CMg₄N₂O₃ (R3̄m, rhombohedral)
functional: r2SCAN meta-GGA
total magnetic moment: 0.00 μB per formula unit

CuKSe₄Tb₂ (Cmcm, orthorhombic)
functional: r2SCAN meta-GGA
remark: 4f moments left out
net magnetisation per formula unit: 0.00 μB

orthorhombic europic fluoride
functional: RPBE
remark: it relaxed far from the starting structure
total spin moment: 6.0 μB/formula unit

Ba₆H₂IN₃ (P3̄m1, trigonal)
functional: r²SCAN+rVV10
net moment: 0.00 μB/formula unit

BrH₂La (R3̄m, rhombohedral)
functional: r²SCAN+rVV10
magnetic moment: 0.00 μB per formula unit

Cs₄MnSe₄ (Ccce, orthorhombic)
functional: r²SCAN+rVV10
total magnetization: 3.00 μB per formula unit

AuF₆Ru (R3̄, rhombohedral)
functional: TM
magnetic moment: 3.00 μB per formula unit

KAgMg2F6 (P4/mmm)
functional: r2SCAN meta-GGA
total spin moment: 0.00 μB per formula unit

Fe₄ScSn₆ (I4̄2m, tetragonal)
functional: r2SCAN meta-GGA
net moment: 9.04 μB/formula unit

Li3URh4 (P4/mmm)
functional: r2SCAN meta-GGA
net magnetic moment: 0.00 μB/formula unit

CsCl-type CuZr
functional: DFT (PBEsol)
remark: doubtful
magnetic moment per formula unit: 0.22 μB

B₇MnY₃ (Cmcm, orthorhombic)
functional: DFT (PBE)
magnetic moment per formula unit: 0.15 μB

CrIrI6 (C2)
functional: r²SCAN+U+rVV10
net moment: 3.00 μB/formula unit

Mg(OH)₂·H₂O (C2, monoclinic)
functional: rev-vdW-DF2
net moment: 0.00 μB/formula unit

In6B (P63/mmc)
functional: r2SCAN meta-GGA
magnetic moment: 0.00 μB per formula unit

Ba₂BiInO₆ (R3̄, rhombohedral)
functional: r2SCAN meta-GGA
total magnetization: 0.00 μB per formula unit

Fe2Ir6Zn (P42/mnm)
functional: r2SCAN meta-GGA
total magnetic moment per formula unit: 6.29 μB

BaBi2O4 (C2/m)
functional: HSE06 hybrid DFT
net magnetisation per formula unit: 0.00 μB

GeLaLiS₄ (Ama2, orthorhombic)
functional: r²SCAN+rVV10
total spin moment per formula unit: 0.00 μB

AlInN₄Zn₃ (Pna2₁, orthorhombic)
functional: r2SCAN meta-GGA
magnetic moment per formula unit: 0.00 μB

Mg2SnSiN4 (Pmn21)
functional: r2SCAN meta-GGA
net magnetic moment: 0.00 μB per formula unit

NaO₂V (C2/m, monoclinic)
functional: LDA+U
magnetic moment per formula unit: 0.00 μB

NaMgH3 (Pnma)
functional: r2SCAN meta-GGA
magnetic moment per formula unit: 0.00 μB

BaBrClO₄ (Cm, monoclinic)
functional: r2SCAN meta-GGA
magnetic moment per formula unit: 0.00 μB

Fe₃Ni₃Pt₂ (Pmmm, orthorhombic)
functional: r2SCAN meta-GGA
total spin moment: 12.54 μB per formula unit

Pd14AlSn (P4/mmm)
functional: r2SCAN meta-GGA
net magnetisation per formula unit: 0.00 μB

LuScFe4 (F-43m)
functional: r2SCAN meta-GGA
total spin moment per formula unit: 7.10 μB

CaGa₂Te₆W (P1̄, triclinic)
functional: r2SCAN meta-GGA
net magnetic moment: 0.00 μB per formula unit

C₂N₆Ta₂Ti₅ (C2/m, monoclinic)
functional: r2SCAN meta-GGA
total magnetization: 0.00 μB per formula unit

NbNiSi2 (P4/nmm)
functional: DFT (PBEsol)
total spin moment: 0.19 μB per formula unit

Ga₂Ir₃La (P6/mmm, hexagonal)
functional: r2SCAN meta-GGA
total magnetization: 0.00 μB per formula unit

LiMnF3 (P1)
functional: r2SCAN meta-GGA
remark: the magnetic order is undecided
total magnetic moment: 0.00 μB per formula unit